Computed values

Formula & Symmetry & lab value & Method & Result \\
\hline
CaY2Ru & P4/mmm & - & r2SCAN meta-GGA & cohesive energy of the solid 4.37 eV/atom; calculated density 4.63 g cm⁻³ \\
NpSc$_{2}$K$_{3}$Te$_{6}$ & C2/m, monoclinic & - & r2SCAN+rVV10 & cohesive energy of the solid 4.05 eV/atom; calculated density 4.98 g cm⁻³; energy of formation including the spin-orbit interaction -1.433 eV/atom \\
URbTeSe & R3m, rhombohedral & - & r2SCAN+rVV10 & cohesive energy of the solid 4.41 eV/atom; calculated density 6.17 g cm⁻³; energy of formation including the spin-orbit interaction -1.369 eV/atom \\
ordered Hg$_{0.5}$Zn$_{0.5}$S & R3m, rhombohedral & - & AFQMC & cohesive energy of the solid 2.587 eV/atom \\
Rb2N2F & C2/m & - & r2SCAN meta-GGA & cohesive energy of the solid 3.63 eV/atom; calculated density 3.31 g cm⁻³ \\
Ba3Sb & Pnma & - & r2SCAN+rVV10 & cohesive energy of the solid 3.17 eV/atom; calculated density 4.57 g cm⁻³; energy of formation including the spin-orbit interaction -0.803 eV/atom \\
Rb3NaU3Te8 & R-3m & - & r2SCAN+rVV10 & cohesive energy of the solid 3.91 eV/atom; calculated density 5.66 g cm⁻³; energy of formation including the spin-orbit interaction -1.128 eV/atom \\
aluminium nitride & R3m, rhombohedral & AlN (wurtzite, P63mc): cohesive energy 5.81 eV per atom & AFQMC & cohesive energy of the solid 5.823 eV/atom \\
ordered Na$_{1.5}$Li$_{0.5}$NpO$_{3}$ & P-1, triclinic & - & r2SCAN meta-GGA & cohesive energy of the solid 5.22 eV/atom; calculated density 6.52 g cm⁻³; energy of formation including the spin-orbit interaction -2.673 eV/atom \\
RbNpS3 & Pm-3m & - & r2SCAN+rVV10 & cohesive energy of the solid 4.49 eV/atom; calculated density 5.03 g cm⁻³; energy of formation including the spin-orbit interaction -1.514 eV/atom \\
NpBa$_{6}$O$_{8}$ & Fm-3m, cubic & - & r2SCAN meta-GGA & cohesive energy of the solid 5.58 eV/atom; calculated density 6.08 g cm⁻³ \\
Ca$_{3}$Sr$_{2}$Ba & P4/mmm, tetragonal & - & r2SCAN meta-GGA & cohesive energy of the solid 1.94 eV/atom; calculated density 2.34 g cm⁻³ \\
ZnSr$_{2}$ & C2/m, monoclinic & - & r2SCAN meta-GGA & cohesive energy of the solid 1.80 eV/atom; calculated density 3.34 g cm⁻³ \\
MgLa$_{12}$Si$_{5}$ & Immm, orthorhombic & - & r2SCAN meta-GGA & cohesive energy of the solid 4.49 eV/atom; calculated density 5.42 g cm⁻³ \\
Np$_{2}$PH$_{2}$Te & P-3m1, trigonal & - & r2SCAN meta-GGA & cohesive energy of the solid 4.24 eV/atom; calculated density 9.69 g cm⁻³; energy of formation including the spin-orbit interaction -1.035 eV/atom \\
NpMgCsTe$_{3}$ & Cmcm, orthorhombic & - & r2SCAN+rVV10 & cohesive energy of the solid 3.82 eV/atom; calculated density 5.58 g cm⁻³; energy of formation including the spin-orbit interaction -1.245 eV/atom \\
Np$_{2}$AcK$_{3}$Te$_{6}$ & C2/m, monoclinic & - & r2SCAN+rVV10 & cohesive energy of the solid 4.16 eV/atom; calculated density 5.74 g cm⁻³ \\
CeKGeS$_{4}$ & P2$_{1}$, monoclinic & - & r2SCAN+rVV10 & cohesive energy of the solid 4.57 eV/atom; calculated density 3.48 g cm⁻³ \\